First-principles data

Gd2SiO4Te (Pbcm)
functional: r2SCAN shifted to the HSE06 gap
refractive index n along [100] at λ = 589 nm: 2.44
RI at 589 nm (along b): 2.45
refractive index for 589 nm light polarised parallel to the c-axis: 2.37

Fr2MnF5 (P4/mmm)
functional: r2SCAN+U
nearest-neighbour bond length d(Mn–F): 1.87 angstrom
nearest-neighbour bond length d(Fr–F): 3.19 angstrom